{"compound": "Ni3Zn2Si", "space_group": "Cmmm, #65", "method": "r²SCAN", "interband ε_2 at 0.5 eV": 66, "interband ε_2 at 0.75 eV": 22, "interband ε_2 at 1 eV": 11, "interband ε_2 at 1.25 eV": 9.0, "interband ε_2 at 1.5 eV": 9.3, "interband ε_2 at 2 eV": 9.5}
{"compound": "La3Cu4Sb4O2", "space_group": "I4/mmm", "method": "r²SCAN", "interband ε_2 at 0.5 eV": 13, "interband ε_2 at 0.75 eV": 24, "interband ε_2 at 1 eV": 13, "interband ε_2 at 1.25 eV": 5.7, "interband ε_2 at 1.5 eV": 9.3, "interband ε_2 at 2 eV": 14}
{"compound": "Co2AuS4", "space_group": "Fd-3m", "method": "r²SCAN", "interband ε_2 at 3 eV": 10, "interband ε_2 at 5 eV": 4.1}
{"compound": "ScHf3Zr4N8", "space_group": "R-3m, #166", "method": "r²SCAN", "interband ε_2 at 3 eV": 0.77, "interband ε_2 at 5 eV": 3.7}
{"compound": "La2Pt4Zn5", "space_group": "Fmmm, #69", "method": "r²SCAN", "interband ε_2 at 3 eV": 12, "interband ε_2 at 5 eV": 8.7}
{"compound": "Nb6Mo5Rh", "space_group": "Immm, #71", "method": "r²SCAN", "interband ε_2 at 3 eV": 22, "interband ε_2 at 5 eV": 19}
{"compound": "CaIn6Bi", "space_group": "Cmmm", "method": "r²SCAN", "interband ε_2 at 0.5 eV": 173, "interband ε_2 at 0.75 eV": 101, "interband ε_2 at 1 eV": 76, "interband ε_2 at 1.25 eV": 51, "interband ε_2 at 1.5 eV": 31, "interband ε_2 at 2 eV": 20}
{"compound": "HfZrSnC", "space_group": "P-3m1, #164", "method": "r²SCAN", "interband ε_2 at 3 eV": 15, "interband ε_2 at 5 eV": 12}
{"compound": "Hf4GaGe", "space_group": "I422, #97", "method": "r²SCAN", "interband ε_2 at 0.5 eV": 56, "interband ε_2 at 0.75 eV": 28, "interband ε_2 at 1 eV": 22, "interband ε_2 at 1.25 eV": 21, "interband ε_2 at 1.5 eV": 16, "interband ε_2 at 2 eV": 13}
{"compound": "MgHf3N", "space_group": "Cmcm, #63", "method": "r²SCAN", "interband ε_2 at 3 eV": 12, "interband ε_2 at 5 eV": 6.1}
{"compound": "AgAl", "space_group": "Pmmn", "method": "r²SCAN", "interband ε_2 at 3 eV": 15, "interband ε_2 at 5 eV": 3.2}
{"compound": "La2CeYN4", "space_group": "P2/m, #10", "method": "r²SCAN", "interband ε_2 at 3 eV": 5.7, "interband ε_2 at 5 eV": 3.5}
{"compound": "Mg6Rh2Ir", "space_group": "P-3m1", "method": "r²SCAN", "interband ε_2 at 3 eV": 9.7, "interband ε_2 at 5 eV": 4.8}
{"compound": "Cs2LiTlBi2", "space_group": "Ibam", "method": "r2SCAN+rVV10", "interband ε_2 at 0.5 eV": 0.75, "interband ε_2 at 0.75 eV": 6.2, "interband ε_2 at 1 eV": 6.7, "interband ε_2 at 1.25 eV": 8.6, "interband ε_2 at 1.5 eV": 16, "interband ε_2 at 2 eV": 8.3}
{"compound": "Fe7Co", "space_group": "Im-3m", "method": "r²SCAN", "interband ε_2 at 3 eV": 15, "interband ε_2 at 5 eV": 6.0}
{"compound": "Hf3NbO", "space_group": "Pm-3m, #221", "method": "r²SCAN", "interband ε_2 at 0.5 eV": 29, "interband ε_2 at 0.75 eV": 35, "interband ε_2 at 1 eV": 38, "interband ε_2 at 1.25 eV": 39, "interband ε_2 at 1.5 eV": 33, "interband ε_2 at 2 eV": 20}
{"compound": "InGa2Ge2", "space_group": "I4/mmm", "method": "r²SCAN", "interband ε_2 at 3 eV": 21, "interband ε_2 at 5 eV": 4.1}
{"compound": "Ca4RhPt", "space_group": "C2/c, #15", "method": "r²SCAN", "interband ε_2 at 0.5 eV": 47, "interband ε_2 at 0.75 eV": 33, "interband ε_2 at 1 eV": 30, "interband ε_2 at 1.25 eV": 25, "interband ε_2 at 1.5 eV": 18, "interband ε_2 at 2 eV": 12}
{"compound": "HfZnGe", "space_group": "I4/mmm, #139", "method": "r²SCAN", "interband ε_2 at 3 eV": 18, "interband ε_2 at 5 eV": 14}
{"compound": "Sr2AgAu2", "space_group": "Immm, #71", "method": "r²SCAN", "interband ε_2 at 3 eV": 4.9, "interband ε_2 at 5 eV": 4.2}
{"compound": "Co8MnS8", "space_group": "Fm-3m, #225", "method": "r²SCAN", "interband ε_2 at 3 eV": 7.4, "interband ε_2 at 5 eV": 3.3}
{"compound": "Ti2IrPd", "space_group": "P4/mmm, #123", "method": "r²SCAN", "interband ε_2 at 3 eV": 18, "interband ε_2 at 5 eV": 12}
{"compound": "Ba2PtGa", "space_group": "R3m, #160", "method": "r2SCAN+rVV10", "interband ε_2 at 0.5 eV": 40, "interband ε_2 at 0.75 eV": 21, "interband ε_2 at 1 eV": 27, "interband ε_2 at 1.25 eV": 26, "interband ε_2 at 1.5 eV": 19, "interband ε_2 at 2 eV": 9.1}
{"compound": "Sc2PtAuGa4", "space_group": "Amm2, #38", "method": "r²SCAN", "interband ε_2 at 0.5 eV": 30, "interband ε_2 at 0.75 eV": 29, "interband ε_2 at 1 eV": 28, "interband ε_2 at 1.25 eV": 30, "interband ε_2 at 1.5 eV": 28, "interband ε_2 at 2 eV": 25}